Calculated properties

ordered Sn0.125Ge0.875Te (R3m), Sn-site Gd (Gd_Sn) | DFT-HSE06 (remark: further charges may be stable; 4f levels left out) | (0/+) defect level above the top of the valence band 0.56 eV | (0/+) defect level below the bottom of the conduction band 0.00 eV
stannite-type Cu2ZnSiTe4 | r2SCANh | calculated bandgap energy 1.06 eV; vs experiment: band gap 1.47 eV (tetragonal)
O4 S1 Te1 (Ima2) | DFT-r2SCAN | calculated bandgap energy 3.52 eV
Al1 Co7 (Fm-3m) | DFT-r2SCAN | calculated density 8.23 g/cm³ | cohesive energy of the solid 4.63 eV/atom | electronic density of states at the Fermi level N(EF) 0.71 per eV per atom
Na1 Nb4 Se1 Ta12 Te1 W5 (P4mm) | DFT-r2SCAN | magnetic moment 0.00 μB/atom
Ba2 Mo1 O6 Sc1 (I4/mmm) | r2SCAN+U | unsigned quadrupole coupling constant (QCC) of Sc 10.7 MHz | highest nuclear quadrupole resonance frequency of scandium 2.29 MHz | principal EFG component Vzz at the Mo site 5.53 ×10²¹ V/m² | Mo-site field-gradient asymmetry parameter 0.01 | unsigned quadrupole coupling constant (QCC) of Mo 2.94 MHz | highest nuclear quadrupole resonance frequency of molybdenum 0.882 MHz
As2 Ba1 Ni3 (C2/m) | DFT-r2SCAN | principal EFG component Vzz at the Ba site -8.77 ×10²¹ V/m² | Ba-site field-gradient asymmetry parameter 0.35 | unsigned quadrupole coupling constant (QCC) of Ba 50.0 MHz | highest nuclear quadrupole resonance frequency of barium 25.5 MHz
As2 Eu1 Zn2 (P-3m1) | DFT-r2SCAN | reflectance at 450 nm 40 % | reflectance at 550 nm 39 % | reflectance at 633 nm 35 % | reflectance at 650 nm 35 %
Ba3 Mg4 Pd4 (Immm) | DFT-r2SCAN | real part of the relative permittivity at 633 nm -4.3 | dielectric loss factor ε″ at 633 nm wavelength 13
As4 Hf1 Ni2 Pd2 Ti1 Zr1 (Pm) | DFT-r2SCAN | distance between the nearest nickel and arsenic atoms 2.36 Å | distance between the nearest palladium and arsenic atoms 2.48 Å | distance between the nearest titanium and arsenic atoms 2.50 Å | distance between the nearest hafnium and arsenic atoms 2.70 Å | distance between the nearest zirconium and arsenic atoms 2.72 Å
Ge1 Na2 Rh2 Se6 (C2/m) | DFT-r2SCAN | hole eff. mass (b direction) 1.2 m0 | m* of holes at 3° from the normal to (100) 1.4 m0 | valence-band hole effective mass at an angle of 3° to c 2.5 m0
Fe8 Hf3 Ta1 (P3m1) | r2SCAN with spin-orbit coupling, self-consistent | MCA constant K from self-consistent r2SCAN calculations -1.28 MJ/m³ | magnetocrystalline anisotropy energy (MAE) per magnetic atom from self-consistent r²SCAN calculations -0.171 meV
ordered PbSe0.4Te0.6 (100) (Immm), 4.4 Å slab | HISS (remark: doubtful: the cells may differ in a second way, such as a distortion that only some of them made, so their differences needn't come from the stated change) | surface EA 3.37 eV
Ag1 Ba1 Nb1 Se4 (P21/m) | r2SCAN+rVV10 | principal EFG component Vzz at the Nb site -4.65 ×10²¹ V/m² | Nb-site field-gradient asymmetry parameter 0.42 | unsigned quadrupole coupling constant (QCC) of Nb 36.0 MHz | highest nuclear quadrupole resonance frequency of niobium 5.92 MHz
Sr3CoON2 (P4/mmm) | DFT-r2SCAN | Néel temperature 48 K | magnetic transition temperature from mean-field theory (MFT) 78 K | paramagnetic Curie temperature θp -15 K | magnon energy bandwidth 19 meV | highest magnon speed 6.9 km/s | smallest spin wave velocity 3.9 km/s
RbAsO2 (Pbcm) | DFT-r2SCAN | heat capacity per unit mass at constant volume and 298 K 0.429 J/g·K